[GGA-PBEsol] LaScGe (space group I4/mmm, #139): magnetic moment = 0.00 μB per formula unit
[r2SCAN+rVV10] BaAgBi (space group P63/mmc): magnetic moment = 0.00 μB per formula unit
[GGA-PBEsol] LiAl2Se3I (space group Cm, #8): magnetic moment = 0.00 μB per formula unit
[r²SCAN] MnCoNi4O8 (space group F-43m, #216) (remark: another spin order may be lower): magnetic moment = 12.00 μB per formula unit
[GGA-PBEsol] Sr2TiCrO6 (space group P4/mmm, #123) (remark: other calculations of this phase find no net moment): magnetic moment = 1.99 μB per formula unit
[PBE+U] Li2ZnFeF7 (space group Ima2, #46): magnetic moment = 0.00 μB per formula unit
[r²SCAN] Sc2RhB6 (space group Pbam): magnetic moment = 0.00 μB per formula unit
[r2SCAN+rVV10] CsAgMnSe2 (space group I-4m2, #119): magnetic moment = 0.00 μB per formula unit
[GGA-PBEsol] TiVO4 (space group P21/m, #11): magnetic moment = 1.00 μB per formula unit
[r²SCAN] Ti6CSe2 (space group C2/m): magnetic moment = 0.00 μB per formula unit
[r²SCAN] Sc3TiN3 (space group Cm, #8): magnetic moment = 0.00 μB per formula unit
[SCAN] α-manganese sulfide (space group Fm-3m, #225) (remark: not the ground state): magnetic moment = 4.89 μB per formula unit
[r2SCAN+rVV10] L12 Zr3Al: magnetic moment = 0.00 μB per formula unit
[HSE06+D3] ZrN2O5 (space group P-1, #2): magnetic moment = 0.00 μB per formula unit
[r²SCAN] K2ZnSiO4 (space group I-4, #82): magnetic moment = 0.00 μB per formula unit
[WC] PtNiCu3 (space group R3m, #160): magnetic moment = 0.43 μB per formula unit
[GGA-PBEsol] Mn2AlGa (space group P4/mmm) (remark: other calculations of this phase find no net moment): magnetic moment = 4.65 μB per formula unit
[GGA-PBEsol] Eu2Cu2SiGe (space group P-6m2, #187) (remark: another spin order may be lower): magnetic moment = 13.11 μB per formula unit
[r2SCAN+U] BaMn2O3 (space group Immm, #71): magnetic moment = 0.00 μB per formula unit
[r2SCAN+rVV10] CuCl3 (space group P-1, #2): magnetic moment = 0.00 μB per formula unit
[r²SCAN] Ti7Ta2Sn2C6As2 (space group P2/m, #10): magnetic moment = 0.00 μB per formula unit
[SCAN+rVV10] Pr2CoCu3B4 (space group C222, #21) (remark: another spin order may be lower): magnetic moment = 5.47 μB per formula unit
[r²SCAN] Cs2Pd3ScF12 (space group R-3m, #166): magnetic moment = 0.00 μB per formula unit
[HSE] TiBiFe2O6 (space group R3) (remark: not the ground state): magnetic moment = 9.0 μB per formula unit
[r²SCAN] KBaGa (space group P-3m1, #164) (remark: the magnetic order is undecided): magnetic moment = 0.20 μB per formula unit
[GGA-PBE] La2TiFeO6 (space group P4/mmm, #123) (remark: another spin order may be lower): magnetic moment = 2.90 μB per formula unit
[r²SCAN] NaMgSc3F12 (space group P3, #143): magnetic moment = 0.00 μB per formula unit
[r²SCAN] Rb4NaTlO4 (space group P21212): magnetic moment = 0.00 μB per formula unit
[GGA-PBE] MnSnO4 (space group Cmmm, #65) (remark: other calculations of this phase find no net moment): magnetic moment = 3.0 μB per formula unit
[r2SCAN+U+rVV10] K2TlMnI6 (space group P1, #1): magnetic moment = 4.06 μB per formula unit
[GGA-PBE] Fe2O3 (ferric oxide) (space group I-4m2, #119): magnetic moment = 0.00 μB per formula unit
[r2SCAN+rVV10] Cu3Ga2P4 (space group Pm, #6): magnetic moment = 0.00 μB per formula unit